YLiOS in P4/nmm, no. 129 by PET-MAD-S 1.6+D3(BJ) (machine-learned potential) => unit cell volume (8 atoms) 123.3 Å³
rock-salt ScAs in Fm-3m, no. 225 by r²SCAN => unit cell volume 164.0 Å³, number of formula units Z 4, volume per atom 20.51 Å³
AuSiP in R-3m by HSE06 => unit cell volume (hexagonal axes) 366.8 Å³, number of atoms in the cell 18
RbAu3S2 in P-3m1 by PBEsol => unit cell volume (6 atoms) 161.4 Å³
CsCdP in P63/mmc by r²SCAN => unit cell volume 196.9 Å³, number of atoms in the cell 6
SnInAu in P3m1, no. 156 by r²SCAN => unit cell volume (Z = 1) 72.38 Å³
AlZnIr2 in P4/mmm, no. 123 by PBEsol => unit cell volume 53.56 Å³, number of atoms in the cell 4, volume per atom 13.39 Å³
Nb15In in Pm-3m by r²SCAN => unit cell volume (16 atoms) 291.1 Å³
CuNi2Co in R3m, no. 160 by MACE-MPA-0 (machine-learned potential) => unit cell volume (hexagonal axes) 133.9 Å³, number of formula units Z 3
MgSiN2 in P3m1, no. 156 by LDA => unit cell volume 42.32 Å³, number of formula units Z 1
Pd4Ni3Mo in P-4m2, no. 115 by PET-OMat-S (machine-learned potential) => unit cell volume (8 atoms) 109.3 Å³
Ag5Sc in F-43m, no. 216 by HSE06 => unit cell volume 457.3 Å³, number of atoms in the cell 24